Calculated properties

According to r2SCAN, monoclinic ZrMoSb4 in Cm, monoclinic has a number of electrons in occupied 4d states per Zr atom of 3.2, a centroid of the occupied Zr 4d PDOS (E_F = 0) of -2.16 eV, a number of electrons in occupied 4d states per Mo atom of 5.5, a centroid of the occupied Mo 4d PDOS (E_F = 0) of -2.44 eV, a number of electrons in occupied 5s states per Sb atom of 1.6 and a centroid of the occupied Sb 5s PDOS (E_F = 0) of -9.57 eV.

According to r2SCAN, the tetragonal BaRuZn2Ga (0 0 1) surface in P4/mmm, tetragonal (outermost layer BaGa, subsurface RuZn2) has a vacuum work function of 2.92 eV.

According to r2SCAN+rVV10 shifted to the HSE06 gap, monoclinic Cm2BrCl5 in Pm, monoclinic has a n_a(589 nm) of 1.97, a refractive index at 589 nm normal to the ab plane of 1.99 and a refractive index for 589 nm light polarised parallel to the b-axis of 2.03.

According to HSE06, CuSn in P21/m has a calculated bandgap of 0.00 eV.

At the r2SCAN+U level, a statistically disordered mixed crystal of V1.25Ga0.75O3 in C2/c, monoclinic shows a heat of formation of -2.36 eV per atom.

According to r2SCAN+D3(BJ), monoclinic MgAgGaSe3 in Cm, monoclinic has a mean atomic volume of 25.0 Å³ per atom.

According to r2SCAN with HSE06 band edges, oxygen-site nitrogen (N_O) in tetragonal KNaLaNbO5 in P4/nmm, tetragonal (2c position, (x, y, z) = (0.25, 0.25, 0.97), growth chemical potentials minimizing the defect's E_form) has a defect formation energy ΔH_D,q (q = +2, E_F = E_V) of -1.27 eV, a defect formation energy ΔH_D,q (q = 0, E_F = E_V) of 2.12 eV and a defect formation energy ΔH_D,q (q = -1, E_F = E_V) of 3.95 eV.

At the r2SCAN+rVV10 level, rhombohedral ThOsH6 in R-3m, rhombohedral (under biaxial strain of +2% in the (10-10) plane) shows an E_strained − E_unstrained of 4.509 meV atom⁻¹ and an average in-plane stress (tensile positive) of 4.078 GPa.